compound & space group & system & theory & result \\
\hline
SrGe$_{7}$P$_{12}$ & #148 & 300 K & r²SCAN & median free path (heat carriers) 4.3 nm; median speed (heat carriers) 1.3 km/s; median lifetime (heat carriers) 3.5 ps \\
Cu$_{4}$Ba$_{3}$Si$_{4}$ & #12 & - & r²SCAN & reflectance (450 nm) 33 %; reflectance (550 nm) 44 %; reflectance (633 nm) 53 %; reflectance (650 nm) 53 % \\